Simulation summary

DFT (r2SCAN) predicts that Zr4SBr2 (R3m, #160) has a formation energy of -1.19 eV per atom.
r²SCAN+rVV10 gives Rb2NaYI6 (Fm-3m, #225) a formation energy of -1.60 eV per atom.